[r2SCAN meta-GGA] orthorhombic MgAl2SiC3 in Pmn21, no. 31: conventional cell volume = 307.2 Å³, number of formula units Z = 4, volume per atom = 10.97 Å³